Computed values

compound; symmetry; functional; result
Na2ZnO2; I4/mmm; r²SCAN; unit cell volume (Z = 2) 140.9 Å³
fcc nickel; -; r²SCAN; "volume of the unit cell 42.16 Å³; number of atoms in the cell 4"
AgCu3Al2; P3m1; PBEsol; "conventional cell volume (Z = 1) 81.53 Å³; volume per atom 13.59 Å³"
FeNi2Al3; P4/mmm; PBEsol; unit cell volume (Z = 1) 69.73 Å³
Zr3Al3C5; P63/mmc; PBEsol; unit cell volume (22 atoms) 264.3 Å³
Ca2MgNAs; P4/mmm; LDA; "conventional cell volume 91.14 Å³; number of atoms in the cell 5; volume per atom 18.23 Å³"
Cu2NiSiSe4; Fmm2; SevenNet-0 (machine-learned potential); "unit cell volume 662.5 Å³; number of atoms in the cell 32"
Ag4Au4SeS3; Cm; PBEsol; "unit cell volume 535.7 Å³; number of formula units Z 2"